r²SCAN predicts that ScCoRuSn in F-43m has a ħω_p of 1.31 eV, a Fermi velocity v_F (rms) of 2.40 ×10⁵ m/s and a resistivity–mean free path product (ρλ) of 100 ×10⁻¹⁶ Ω m².
r2SCAN+rVV10 predicts that Ba2MgZnSb4 in I-4m2 has a ħω_p of 3.20 eV, a Fermi velocity v_F (rms) of 10.4 ×10⁵ m/s, a resistivity–mean free path product (ρλ) of 59.7 ×10⁻¹⁶ Ω m², a minimum plasma frequency of 0.38 eV, a highest plasma frequency ω_p in any direction of 3.91 eV and a product of resistivity and electron mean free path along the most favourable axis of 40.4 ×10⁻¹⁶ Ω m².
r²SCAN gives Mg2Zr3Au3 in P63/mcm a ħω_p of 2.13 eV, a Fermi velocity v_F (rms) of 2.60 ×10⁵ m/s, a resistivity–mean free path product (ρλ) of 30.3 ×10⁻¹⁶ Ω m², a minimum plasma frequency of 1.69 eV, a highest plasma frequency ω_p in any direction of 2.81 eV and a product of resistivity and electron mean free path along the most favourable axis of 18.9 ×10⁻¹⁶ Ω m².
r²SCAN gives ZnGa4Bi in C2/m a ħω_p of 3.20 eV, a Fermi velocity v_F (rms) of 6.64 ×10⁵ m/s, a resistivity–mean free path product (ρλ) of 34.7 ×10⁻¹⁶ Ω m², a minimum plasma frequency of 2.51 eV, a highest plasma frequency ω_p in any direction of 3.54 eV and a product of resistivity and electron mean free path along the most favourable axis of 27.4 ×10⁻¹⁶ Ω m².
r²SCAN predicts that TiPtZn in P6_3/mmc has a ħω_p of 3.83 eV, a Fermi velocity v_F (rms) of 4.40 ×10⁵ m/s, a resistivity–mean free path product (ρλ) of 16.2 ×10⁻¹⁶ Ω m², a minimum plasma frequency of 3.49 eV, a highest plasma frequency ω_p in any direction of 3.99 eV and a product of resistivity and electron mean free path along the most favourable axis of 14.8 ×10⁻¹⁶ Ω m².
r²SCAN predicts that Y4HfIn5 in P4/mmm has a ħω_p of 3.19 eV, a Fermi velocity v_F (rms) of 4.69 ×10⁵ m/s, a resistivity–mean free path product (ρλ) of 26.7 ×10⁻¹⁶ Ω m², a minimum plasma frequency of 2.61 eV, a highest plasma frequency ω_p in any direction of 3.44 eV and a product of resistivity and electron mean free path along the most favourable axis of 22.7 ×10⁻¹⁶ Ω m².
r2SCAN+rVV10 gives La2PdSb2 in P6_3mc a ħω_p of 0.84 eV, a Fermi velocity v_F (rms) of 2.64 ×10⁵ m/s, a resistivity–mean free path product (ρλ) of 218 ×10⁻¹⁶ Ω m², a minimum plasma frequency of 0.51 eV, a highest plasma frequency ω_p in any direction of 0.97 eV and a product of resistivity and electron mean free path along the most favourable axis of 173 ×10⁻¹⁶ Ω m².
r²SCAN predicts that IrPtZn2 in P4/mmm has a ħω_p of 5.93 eV, a Fermi velocity v_F (rms) of 8.09 ×10⁵ m/s, a resistivity–mean free path product (ρλ) of 12.9 ×10⁻¹⁶ Ω m², a minimum plasma frequency of 5.52 eV, a highest plasma frequency ω_p in any direction of 6.12 eV and a product of resistivity and electron mean free path along the most favourable axis of 12.3 ×10⁻¹⁶ Ω m².